First-principles data

According to r²SCAN, Au₂PtPd in R3m has an EFG Vzz (Pd) of -3.06 ×10²¹ V/m², a η of the EFG at Pd of 0.00, a size of the Pd NMR quadrupolar coupling CQ of 48.8 MHz and a frequency of the uppermost Pd NQR line of 14.6 MHz.
According to r²SCAN, LaBS₃ in Pna2₁ has an EFG Vzz (La) of 7.49 ×10²¹ V/m², a η of the EFG at La of 0.62, a size of the La NMR quadrupolar coupling CQ of 37.3 MHz, a frequency of the uppermost La NQR line of 7.67 MHz, an EFG Vzz (B) of 2.48 ×10²¹ V/m² and a η of the EFG at B of 0.10.
According to r²SCAN, Hf4MnCo3 in Pmmm has an EFG Vzz (Mn) of -2.59 ×10²¹ V/m², a η of the EFG at Mn of 0.00, a size of the Mn NMR quadrupolar coupling CQ of 20.6 MHz and a frequency of the uppermost Mn NQR line of 6.19 MHz.
According to r²SCAN, AgLi₂GeF₈ in Cmmm has an EFG Vzz (Li) of -0.051 ×10²¹ V/m², a η of the EFG at Li of 0.02, a size of the Li NMR quadrupolar coupling CQ of 0.049 MHz, a frequency of the uppermost Li NQR line of 0.025 MHz, an EFG Vzz (Ag) of 12.1 ×10²¹ V/m² and a η of the EFG at Ag of 0.37.
At the r²SCAN level, Hf3Se in I-4 shows an EFG Vzz (Se) of 3.67 ×10²¹ V/m² and a η of the EFG at Se of 1.
At the r²SCAN level, Al₂PtPd in P2₁ shows an EFG Vzz (Pd) of 1.19 ×10²¹ V/m², a η of the EFG at Pd of 0.40, a size of the Pd NMR quadrupolar coupling CQ of 18.9 MHz and a frequency of the uppermost Pd NQR line of 5.52 MHz.
At the r2SCAN+rVV10 level, cubic antiperovskite BiSr₃N shows an EFG Vzz (Sr) of -20.1 ×10²¹ V/m², a η of the EFG at Sr of 0.00, a size of the Sr NMR quadrupolar coupling CQ of 148 MHz, a frequency of the uppermost Sr NQR line of 24.6 MHz, an EFG Vzz (Bi) of 0.00 ×10²¹ V/m² and an EFG Vzz (N) of 0.00 ×10²¹ V/m².
At the r²SCAN level, Pd₃NiSc₄ in P4/mmm shows an EFG Vzz (Ni) of 0.66 ×10²¹ V/m², a η of the EFG at Ni of 0.00, a size of the Ni NMR quadrupolar coupling CQ of 2.60 MHz and a frequency of the uppermost Ni NQR line of 1.30 MHz.
According to r²SCAN, Ta₄SiC₂P in P6̄m2 has an EFG Vzz (Si) of -3.52 ×10²¹ V/m², a η of the EFG at Si of 0.00, an EFG Vzz (C) of 0.18 ×10²¹ V/m², a η of the EFG at C of 0.00, an EFG Vzz (P) of -0.40 ×10²¹ V/m² and a η of the EFG at P of 0.00.
At the r²SCAN level, Zn₅Fe₂ in P4/mbm shows an EFG Vzz (Fe) of -6.22 ×10²¹ V/m² and a η of the EFG at Fe of 0.18.
According to r2SCAN+rVV10, La2YP2 in P4/mbm has an EFG Vzz (P) of -0.36 ×10²¹ V/m² and a η of the EFG at P of 0.05.
According to r2SCAN+rVV10, C₁₀H₈N₂ in P2₁/c has an EFG Vzz (N) of -0.93 ×10²¹ V/m², a η of the EFG at N of 0.57, a size of the N NMR quadrupolar coupling CQ of 0.458 MHz and a frequency of the uppermost N NQR line of 0.409 MHz.